DFT results

Al₂MgSe₂S₂ in R-3m, No. 166 | HSE06+D3 | volume of the conventional unit cell (hexagonal axes, 21 atoms): 442.9 Å³ | volume per atom: 21.09 Å³
HfSe in I41md | SCAN | volume of the conventional unit cell: 151.7 Å³ | number of atoms in the cell: 8